First-principles data

MACE-MPA-0+D3(BJ) (machine-learned potential) gives monoclinic Lu4S5O (Cm) a unit-cell volume of 400.1 Å³, a number of atoms in the cell of 20 and a volume per atom of 20.01 Å³. r2SCAN predicts that orthorhombic TlSr2Sm2Ni2O9 (Fmm2) has a volume of the unit cell of 832.0 Å³ and a number of atoms in the cell of 64. PET-OMat-S (machine-learned potential) predicts that DyZn (Pm-3m) has a cell volume (2 atoms) of 45.34 Å³. rev-vdW-DF2 gives orthorhombic lead scandium tantalate (Pb2ScTaO6) (Pmm2) a conventional cell volume of 137.8 Å³, a number of atoms in the cell of 10 and a volume per atom of 13.78 Å³. HSE06 gives orthorhombic iridium diboride (IrB2) (Pmmn) a conventional cell volume of 56.35 Å³ and a number of atoms in the cell of 6. MACE-MPA-0 (machine-learned potential) gives rhombohedral manganese zirconium titanium oxide (Mn2ZrTiO6) (R3) a cell volume V (hexagonal axes) of 366.8 Å³ and a number of atoms in the cell of 30. r2SCAN predicts that cubic rhenium gallium arsenide (ReGa26As27) (F-43m) has a conventional cell volume (Z = 4) of 4910 Å³. r²SCAN+rVV10 gives rhombohedral CsTl2SbBr6 (R3) a unit-cell volume (hexagonal axes, Z = 3) of 1195 Å³. r2SCAN predicts that Cd2HfZn3 (P4/mmm) has a cell volume V (6 atoms) of 105.9 Å³. HSE06 predicts that orthorhombic yttrium tungstate has a cell volume (Z = 4) of 1442 Å³ and a volume per atom of 21.20 Å³. PBEsol predicts that orthorhombic strontium lanthanum nickel sulfide (SrLa4NiS4) (Cmcm) has a conventional cell volume of 981.6 Å³ and a number of atoms in the cell of 40. r2SCAN gives monoclinic rubidium uranium fluoride (RbUF4) (P2_1/m) a unit cell volume of 201.6 Å³, a number of atoms in the cell of 12 and a volume per atom of 16.80 Å³. MACE-MPA-0 (machine-learned potential) predicts that monoclinic potassium aluminum niobium oxide (KAl2NbO6) (C2/m) has a conventional cell volume (Z = 4) of 489.0 Å³. r²SCAN+rVV10 gives CsBaSb (Pnma) a volume of the conventional unit cell (12 atoms) of 566.8 Å³ and a volume per atom of 47.23 Å³. PET-OMat-S (machine-learned potential) gives monoclinic Nb4Co3RuAl2 intermetallic (C2) a unit cell volume (Z = 2) of 301.3 Å³. PBE gives rhombohedral barium titanate a volume of the unit cell (hexagonal axes, 15 atoms) of 203.1 Å³.